First-principles data

r2SCAN+rVV10 with HSE06 band edges run on Zn3CdTe4 (P-43m), tellurium-on-cadmium antisite defect (remark: further charges may be stable) finished: emission width at 300 K (hole capture at charge -2) = 0.31 eV
r2SCAN+rVV10 with HSE06 band edges run on Cd3Se2S (Cc), interstitial S finished: emission width at 300 K (electron capture at charge +1) = 0.30 eV
r2SCAN with HSE06 band edges run on Ga2Pr4O9 (P21/c), magnesium substituting for gallium, on the 4e position, fractional coordinates 0.15, 0.19, 0.62 (remark: further charges may be stable) finished: emission width at 300 K (electron capture at charge 0) = 0.68 eV
r2SCAN with HSE06 band edges run on triclinic CaGe2O5, germanium-on-calcium antisite defect (remark: further charges may be stable) finished: emission width at 300 K (electron capture at charge +2) = 0.76 eV
r2SCAN with HSE06 band edges run on scheelite-type WBaO4, nitrogen substituting for oxygen finished: emission width at 300 K (electron capture at charge 0) = 0.64 eV
r2SCAN with HSE06 band edges run on Mg4HgS5 (R3m), Mg vacancy, site 3a at 0 0 0 finished: emission width at 300 K (electron capture at charge -1) = 0.46 eV
r2SCAN with HSE06 band edges run on PtZnF6 (R-3), sulfur substituting for fluorine finished: emission width at 300 K (hole capture at charge -1) = 0.44 eV
DD-RSH-CAM run on anatase TiO2 (I41/amd), interstitial Al finished: emission width at 300 K (hole capture at charge +2) = 0.78 eV
r2SCAN with HSE06 band edges run on hexagonal La2O3 (P-3m1), lanthanum self-interstitial (remark: further charges may be stable) finished: emission width at 300 K (hole capture at charge +2) = 0.48 eV
r2SCAN with HSE06 band edges run on MoAl2O6 (P42/mnm), fluorine substituting for oxygen, Wyckoff 4f, x = 0.3, y = 0.3, z = 0 (remark: further charges may be stable; Its formation energy is below zero at every Fermi level, so either the crystal takes up this defect in bulk, or a competing phase that would limit it isn't listed) finished: emission width at 300 K (hole capture at charge 0) = 0.63 eV
r2SCAN with HSE06 band edges run on monoclinic AlNbO4 (C2/m), interstitial O (remark: further charges may be stable) finished: emission width at 300 K (hole capture at charge -2) = 0.69 eV
r2SCAN with HSE06 band edges run on hexagonal delafossite CuYO2, magnesium substituting for yttrium (remark: further charges may be stable) finished: emission width at 300 K (electron capture at charge 0) = 0.47 eV
r2SCAN with HSE06 band edges run on kyawthuite (BiSbO4), oxygen self-interstitial finished: emission width at 300 K (hole capture at charge -2) = 0.61 eV
r2SCAN with HSE06 band edges run on BeAg2SiSe4 (I-4), phosphorus substituting for silicon finished: emission width at 300 K (hole capture at charge 0) = 0.34 eV
r2SCAN+rVV10 with HSE06 band edges run on Te4O9 (R-3), Te vacancy, site 18f at 0.02 0.28 0.58 (remark: further charges may be stable) finished: emission width at 300 K (hole capture at charge -4) = 0.44 eV
r2SCAN with HSE06 band edges run on WCaO4 (I41/a), missing oxygen atom (remark: further charges may be stable) finished: emission width at 300 K (electron capture at charge +2) = 0.74 eV
r2SCAN with HSE06 band edges run on pyrochlore Sn2Lu2O7, aluminum substituting for tin (remark: further charges may be stable) finished: emission width at 300 K (electron capture at charge 0) = 0.68 eV
r2SCAN with HSE06 band edges run on CaZrS3O12 (R3c), missing calcium atom finished: emission width at 300 K (electron capture at charge -1) = 0.97 eV
r2SCAN with HSE06 band edges run on LaPdSbO6 (P312), N on O's site finished: emission width at 300 K (hole capture at charge -1) = 0.53 eV
r2SCAN+rVV10 with HSE06 band edges run on ZnTbCsSe3 (Cmcm), missing selenium atom, site (0, 0.38, 0.56), multiplicity 8, Wyckoff letter f (remark: further charges may be stable) finished: emission width at 300 K (electron capture at charge +1) = 0.48 eV
r2SCAN with HSE06 band edges run on Ti2PtBa4O10 (Cmce), platinum-on-barium antisite defect, site (0, 0.23, 0.1), multiplicity 8, Wyckoff letter f finished: emission width at 300 K (hole capture at charge -2) = 0.52 eV
DD-RSH-CAM run on β-SiC, lanthanum substituting for silicon finished: emission width at 300 K (hole capture at charge -1) = 0.46 eV
r2SCAN with HSE06 band edges run on Mg6Se5S (C2/m), missing selenium atom, at (x, y, z) = (0, 0.33, 0), Wyckoff 4g (remark: further charges may be stable) finished: emission width at 300 K (hole capture at charge +1) = 0.51 eV
r2SCAN+rVV10 with HSE06 band edges run on Nb2OF8 (P2/c), missing fluorine atom, at (x, y, z) = (0.46, 0.1, 0.08), Wyckoff 4g finished: emission width at 300 K (hole capture at charge 0) = 0.56 eV
r2SCAN with HSE06 band edges run on Ca2Al2Sn2O9 (Pbcn), N on O's site, site 4c at 0 0.47 0.25 finished: emission width at 300 K (hole capture at charge -1) = 0.64 eV
r2SCAN with HSE06 band edges run on α-quartz SiO2 (P3221), interstitial silver (remark: further charges may be stable) finished: emission width at 300 K (hole capture at charge -1) = 0.73 eV
DD-RSH-CAM run on o-HfO2 (Pca21), gadolinium substituting for hafnium finished: emission width at 300 K (electron capture at charge 0) = 0.69 eV
r2SCAN with HSE06 band edges run on Cd2K3SbO6 (C2/m), manganese substituting for antimony finished: emission width at 300 K (electron capture at charge 0) = 0.45 eV
r2SCAN with HSE06 band edges run on chalcopyrite ZnSiP2 (I-42d), chromium substituting for zinc finished: emission width at 300 K (electron capture at charge +1) = 0.22 eV
r2SCAN with HSE06 band edges run on chalcopyrite CdGeP2 (I-42d), P on Ge's site finished: emission width at 300 K (hole capture at charge 0) = 0.36 eV
r2SCAN with HSE06 band edges run on orthorhombic Zr2WO12P2, chlorine substituting for oxygen, Wyckoff position 8d at (0.15, 0.04, 0.93) finished: emission width at 300 K (hole capture at charge 0) = 0.81 eV